DFT results

r2SCAN+rVV10 with HSE06 band edges run on tetragonal MgZnTe2 (space group P-4m2), tellurium antisite on the zinc site (Te_Zn), Δμ at the growth limit of lowest defect ΔH_f (remark: further charges may be stable) finished: defect formation energy of the +2 charge state for E_F at the valence band edge = 0.72 eV, defect formation energy of the +1 charge state for E_F at the valence band edge = 0.96 eV, defect formation energy of the 0 charge state for E_F at the valence band edge = 1.62 eV, defect formation energy of the -1 charge state for E_F at the valence band edge = 3.18 eV, defect formation energy of the -2 charge state for E_F at the valence band edge = 4.73 eV
r2SCAN+rVV10 with HSE06 band edges run on C6H12O2 (space group P-1), H vacancy, site 2i at 0.13 0.22 0.2, in equilibrium with the phases into which the crystal would decompose finished: defect formation energy of the +1 charge state for E_F at the valence band edge = 0.01 eV, defect formation energy of the 0 charge state for E_F at the valence band edge = 1.70 eV, defect formation energy of the -1 charge state for E_F at the valence band edge = 8.11 eV
r2SCAN+rVV10 with HSE06 band edges run on triclinic C22H8F8 (space group P-1), vacancy on the carbon sublattice (V_C), most favourable growth environment for this defect, position 2i, (x, y, z) = (0.37, 0.57, 0.68) finished: defect formation energy of the 0 charge state for E_F at the valence band edge = 0.88 eV, defect formation energy of the -1 charge state for E_F at the valence band edge = 3.67 eV, defect formation energy of the -2 charge state for E_F at the valence band edge = 7.09 eV
r2SCAN with HSE06 band edges run on triclinic potassium orthostannate (space group P-1), tin antisite on the potassium site (Sn_K), most favourable growth environment for this defect, position 2i, (x, y, z) = (0.22, 0.46, 0.12) (remark: further charges may be stable) finished: defect formation energy of the +3 charge state for E_F at the valence band edge = -4.51 eV, defect formation energy of the +2 charge state for E_F at the valence band edge = -3.03 eV, defect formation energy of the +1 charge state for E_F at the valence band edge = -1.76 eV
r2SCAN with HSE06 band edges run on tetragonal BeZnSi2As4 (space group I-4), manganese atom occupying a zinc lattice site (Mn_Zn), Δμ at the growth limit of lowest defect ΔH_f (remark: further charges may be stable) finished: defect formation energy of the -1 charge state for E_F at the valence band edge = 2.16 eV, defect formation energy of the -2 charge state for E_F at the valence band edge = 4.46 eV
r2SCAN+rVV10 with HSE06 band edges run on Sr3In2P4 (space group Pnnm), C on P's site, site 4g at 0.24 0.57 0, in the growth that favours it most finished: defect formation energy of the 0 charge state for E_F at the valence band edge = 3.12 eV, defect formation energy of the -1 charge state for E_F at the valence band edge = 3.81 eV
r2SCAN with HSE06 band edges run on Ag2BeGeS4 (space group I-4), Al on Ge's site, in the growth that favours it most finished: defect formation energy of the +1 charge state for E_F at the valence band edge = 1.39 eV, defect formation energy of the 0 charge state for E_F at the valence band edge = 1.21 eV, defect formation energy of the -1 charge state for E_F at the valence band edge = 1.40 eV
r2SCAN with HSE06 band edges run on scheelite-type potassium pertechnetate, molybdenum atom occupying a technetium lattice site (Mo_Tc), Δμ at the growth limit of lowest defect ΔH_f (remark: further charges may be stable) finished: defect formation energy of the 0 charge state for E_F at the valence band edge = 1.54 eV, defect formation energy of the -1 charge state for E_F at the valence band edge = 4.30 eV